Computed values

potassium monoferrite (Pna2_1)
functional: PBE
unit cell volume: 263.2 Å³
number of formula units Z: 4
volume per atom: 16.45 Å³

AuS2Cl (C222_1)
functional: HSE06+D3
unit cell volume (16 atoms): 403.2 Å³

Cs2PtTeO6 (P-3m1)
functional: PET-OMAD-S (machine-learned potential)
conventional cell volume: 195.0 Å³
number of atoms in the cell: 10
volume per atom: 19.50 Å³

Hf3C2 (Fddd)
functional: r²SCAN
volume of the unit cell (80 atoms): 1194 Å³

Si2CGe (R3m)
functional: PBEsol
unit cell volume (hexagonal axes): 357.3 Å³
number of formula units Z: 6

LaCu2Ge2 (I4/mmm)
functional: r2SCAN+rVV10+SOC
conventional cell volume: 178.6 Å³
number of atoms in the cell: 10

Mg6Pd2Ga (P-3m1)
functional: PBEsol
volume of the unit cell: 160.8 Å³
number of atoms in the cell: 9

δ-Sb2Te
functional: LDA
cell volume V: 277.5 Å³
number of atoms in the cell: 9

Sc3V3Tl2C2 (P-4m2)
functional: PBE
cell volume V: 161.8 Å³
number of atoms in the cell: 10
volume per atom: 16.18 Å³

RbCdYBr6 (P312)
functional: r2SCAN-L
cell volume V: 333.4 Å³
number of formula units Z: 1

TaAu3 (Pmmn)
functional: MACE-MPA-0 (machine-learned potential)
unit cell volume: 139.3 Å³
number of formula units Z: 2

CaSrRu2O6 (Amm2)
functional: LDA
volume of the conventional unit cell: 222.6 Å³
number of atoms in the cell: 20

TaTi2WMo2 (P4/mmm)
functional: r2SCAN+SOC
cell volume (6 atoms): 96.40 Å³
volume per atom: 16.07 Å³

Be9C3N2 (Pnnm)
functional: r²SCAN
unit cell volume (Z = 4): 380.2 Å³

Cs4TlVP4 (I222)
functional: SevenNet-0 (machine-learned potential)
conventional cell volume (Z = 2): 744.2 Å³
volume per atom: 37.21 Å³

Ca5N2SeS (Cm)
functional: SevenNet-0+D3(BJ) (machine-learned potential)
conventional cell volume: 376.0 Å³
number of atoms in the cell: 18

NbPt2 (I4/mmm)
functional: r²SCAN
unit cell volume (Z = 2): 97.38 Å³

Mo4IrPt3 (Amm2)
functional: r2SCAN+SOC
volume of the conventional unit cell (16 atoms): 239.9 Å³

Cs2CaTe2 (Ibam)
functional: r²SCAN
cell volume V: 1014 Å³
number of formula units Z: 4

LiSbSe2 (R-3m)
functional: MS0
unit-cell volume (hexagonal axes, Z = 3): 274.9 Å³

LaMoGeN (P4/nmm)
functional: r²SCAN
unit cell volume: 141.5 Å³
number of atoms in the cell: 8

KLiTiTe3 (P2_1/m)
functional: r2SCAN+rVV10
unit cell volume: 346.4 Å³
number of formula units Z: 2
volume per atom: 28.87 Å³

SrAl2HfO6 (Imm2)
functional: PBEsol
volume of the conventional unit cell (20 atoms): 205.1 Å³

SnPtS2Se2 (P3m1)
functional: PBE+D3(BJ)
unit cell volume (6 atoms): 127.8 Å³
volume per atom: 21.29 Å³

B4N3P (Cm)
functional: GFN1-xTB (tight binding)
unit cell volume: 117.9 Å³
number of formula units Z: 2

Zn3SiGe2N6 (C2/m)
functional: PBEsol
unit cell volume: 220.8 Å³
number of atoms in the cell: 24
volume per atom: 9.201 Å³

Cu2MgSiSeS3 (Cm)
functional: HSE06
unit cell volume: 314.9 Å³
number of formula units Z: 2

alpha-cristobalite germanium(IV) oxide
functional: PET-OMat-S+D3(BJ) (machine-learned potential)
unit cell volume: 175.1 Å³
number of formula units Z: 4

LaFeSnO5 (C2/m)
functional: r2SCAN+U+rVV10
conventional cell volume: 1673 Å³
number of formula units Z: 16

LaHSe (Pnma)
functional: PBE
unit cell volume (Z = 4): 237.4 Å³

MoB2O6 (Pbcm)
functional: r2SCAN+U+rVV10
volume of the unit cell (Z = 4): 446.4 Å³
volume per atom: 12.40 Å³

Cr6Co3NiSi2C2 (Pmm2)
functional: r²SCAN
unit cell volume: 156.2 Å³
number of formula units Z: 1